r2SCAN run on Zr3Ni7P4 [C2/m] finished: density of states at the Fermi level = 0.47 per eV per atom
r2SCAN run on InZr2Y [No. 63] finished: calculated E_g = 0.00 eV
r²SCAN+rVV10 run on Zr3PbO2 [No. 12] finished: total magnetic moment per atom = 0.00 μB per atom
r²SCAN+rVV10 run on amorphous Sn0.75W0.15In0.1O2.1 (remark: a learned potential made the glass) finished: Cahill-Pohl minimum thermal conductivity at room temperature = 0.92 W/(m K), Cahill-Pohl minimum thermal conductivity at high temperature = 1.0 W/(m K), longitudinal acoustic (LA) sound velocity v_LA = 4.82 km/s, v_T = 2.60 km/s